Computed values

La3CuO2S3 [Pnma]
functional: r2SCAN meta-GGA
B/G ratio: 1.99
longitudinal wave velocity: 5.09 km/s
transverse wave speed cT: 2.79 km/s
Debye velocity: 3.11 km/s
Debye temperature TD: 345 K
minimum lattice thermal conductivity κ_min: 0.82 W m⁻¹ K⁻¹

Ge2TeSe [R-3m], holes
functional: HSE06 + SOC
Seebeck coefficient α for a doping density of 1e+18/cm³ at 600 K: 361 μV/K
Seebeck coefficient α for a doping density of 1e+19/cm³ at 600 K: 206 μV/K
Seebeck coefficient α for a doping density of 1e+20/cm³ at 600 K: 139 μV/K
Seebeck coefficient α for a doping density of 1e+21/cm³ at 600 K: 76 μV/K

SrAgSn3 [Cmcm]
functional: r2SCAN meta-GGA
Im ε_inter at ħω = 0.5 eV: 37
Im ε_inter at ħω = 0.75 eV: 23
Im ε_inter at ħω = 1 eV: 18
Im ε_inter at ħω = 1.25 eV: 13
Im ε_inter at ħω = 1.5 eV: 14
Im ε_inter at ħω = 2 eV: 19

Bi2S6O21 [P-1], (10-1) facet, terminated by O over O (out of S2O2), O, O, S2O (out of S2O2) and 2 O
functional: r2SCAN meta-GGA
filled surface-state level above Ev: 0.20 eV
E_CBM − ESS (lowest unoccupied surface state): 0.36 eV
mean tensile surface stress (τ11 + τ22)/2: 0.5 N/m

zircon-structured ZrSiO4(100)–Pd(001) interface
functional: r²SCAN+rVV10 with HSE06 band edges
electron injection barrier: 2.45 eV

a-InGaZnO (atomic ratio In:Ga:Zn:O = 14.3:14.3:14.3:57.1), C on the Ga site
functional: HSE06 hybrid DFT
remark: this method missed its lab check; a learned potential made the glass; only 2 of 6 sites gave a value
std. dev. over sites, vertical level vs. VBM, -1 → 0: 0.09 eV

ThOI2 [R3m]
functional: MACE-MPA-0+D3(BJ) (machine-learned potential)
B0: 49 GPa

P4/mmm TiAl(110) on P6/mmm SrPd5(10-10)
functional: r²SCAN+rVV10
separation work: 4.27 J m-2
shortest nearest-neighbour distance across the interface: 2.30 Å
Φ(TiAl) − Φ(SrPd5): -1.12 eV

CsCl-type CsAu [Pm-3m], holes
functional: HSE06 + SOC
Seebeck coefficient α for a doping density of 1e+18/cm³ at 600 K: 364 μV/K
Seebeck coefficient α for a doping density of 1e+19/cm³ at 600 K: 180 μV/K
Seebeck coefficient α for a doping density of 1e+20/cm³ at 600 K: 60 μV/K

CuAlTeSe [Cc]
functional: r2SCAN meta-GGA
stiffness coefficient c44: 40.1 GPa
stiffness coefficient c55: 40.4 GPa
stiffness coefficient c66: 19.2 GPa
stiffness coefficient c15: -0.6 GPa
stiffness coefficient c25: -0.1 GPa
stiffness coefficient c35: -1.3 GPa

LaGaN2 [P3121], under uniaxial strain of -2.4% in the [0001] direction
functional: r2SCAN meta-GGA
average electron effective mass: 1.14 mₑ

SrAg2F8 [I-4]
functional: r2SCAN meta-GGA
effective hole mass parallel to the ab plane: 26 mₑ
c-axis hole mass mh,c: 35 mₑ

6H SiC(0001)B with a P63/mmc Nb2GaC(0001) overlayer
functional: r²SCAN+rVV10
remark: this method failed a lab check: work of separation
separation work: 5.67 J m-2

NbIrSe4 [Pmn21]
functional: r²SCAN + SOC
r²SCAN energy gap with spin-orbit interaction: 0.14 eV

BaYPt2P2 [P-3m1]
functional: r2SCAN meta-GGA
average volume of barium atoms by Bader partitioning: 25.4 Å³
average volume of yttrium atoms by Bader partitioning: 14.3 Å³
average volume of platinum atoms by Bader partitioning: 24.3 Å³
average volume of phosphorus atoms by Bader partitioning: 20.5 Å³

Tb3YN4 [Cmmm]
functional: r2SCAN meta-GGA
density of states effective mass for electrons: 0.55 mₑ
effective DOS Nc (T = 300 K): 1e+19 cm^-3
energy separation to the next conduction band: 0.00 eV
valence-band hole effective mass: 0.48 mₑ
density of states effective mass of holes: 1.2 mₑ
300 K effective density of valence-band states NV: 3.2e+19 cm^-3

ordered Hf0.5Ti0.5O2 [P2/c]
functional: r2SCAN meta-GGA
mean Bader charge on hafnium atoms: 2.76 e
mean Bader charge on titanium atoms: 2.34 e
mean Bader charge on oxygen atoms: -1.28 e

Mo2Pt3Ni [P-6m2]
functional: PET-OMat-S (machine-learned potential)
heat of formation: -0.13 eV atom⁻¹

RbNbOBr2Cl2 [C2]
functional: r²SCAN+rVV10
minimum Nb–O interatomic distance: 1.76 Å
minimum Nb–Cl interatomic distance: 2.41 Å
minimum Nb–Br interatomic distance: 2.54 Å
minimum Rb–Cl interatomic distance: 3.32 Å

MnInGe [I4mm]
functional: SCAN+rVV10
volume: 18.1 Å3/atom

ordered In0.75Ga0.25 [Imm2]
functional: r2SCAN meta-GGA
(ρλ)_max (worst transport axis): 9.09 ×10⁻¹⁶ Ω m²

P42/mnm RuO2(101) on P63/mmc Tc(10-10)
functional: r²SCAN+rVV10
separation work: 3.67 J m-2
shortest nearest-neighbour distance across the interface: 1.98 Å
Φ(RuO2) − Φ(Tc): 0.725 eV

Al5As3S3 [Pmm2], F on the S site, site multiplicity 1, Wyckoff letter b, coordinates 0, 0.5, 0.81
functional: DD-RSH-CAM
(−/+) level relative to the valence band maximum: 2.38 eV
(−/+) level's depth below the conduction band minimum: 0.29 eV

BaGd2PdO5 [P4/mbm]
functional: r2SCAN meta-GGA
E_hull: 0.0 meV per atom
cohesive energy per atom: 6.05 eV atom⁻¹
ρ_calc: 8.25 g cm⁻³

La3Zn [Immm]
functional: r2SCAN meta-GGA
real permittivity ε′ at 633 nm: -13
imaginary dielectric function ε2(633 nm): 25

Pt8As [I4/mmm]
functional: r2SCAN meta-GGA
remark: metallic, and in good metals electrons carry most of the heat
B/G ratio: 5.01
longitudinal wave velocity: 4.00 km/s
transverse wave speed cT: 1.59 km/s
Debye velocity: 1.80 km/s
Debye temperature TD: 215 K
minimum lattice thermal conductivity κ_min: 0.64 W m⁻¹ K⁻¹

C9H10O3 [P21]
functional: HSE06 hybrid DFT
theoretical bandgap energy: 4.56 eV

As2Se3 [P-1], Mg on the As site, lattice site 2i, frac. coords [0.06, 0.13, 0.16]
functional: r²SCAN+rVV10 with HSE06 band edges
remark: further charges may be stable
(−/+) level relative to the valence band maximum: 0.51 eV
(−/+) level's depth below the conduction band minimum: 1.39 eV

Rh2NiSi [Fm-3m]
functional: r2SCAN meta-GGA
net magnetization: 0.00 μB per atom

YNiP2 [I-4m2]
functional: r2SCAN meta-GGA
DOS at the Fermi level: 0.31 per eV per atom

YNiB [P21/c], no spin
functional: r2SCAN meta-GGA
volume: 14.9 Å3/atom

LaNiAl6 [P4/mmm]
functional: r2SCAN meta-GGA
unscreened Drude plasma energy: 4.20 eV
minimum principal-axis bare plasma energy ħω_p,min: 3.60 eV
lowest plasmon excitation energy: 14.55 eV
αs (opaque sample): 41 %
daylight transmittance of a 10 nm film: 18 %
width of the energy range where the principal components of Re ε differ in sign: 0.00 eV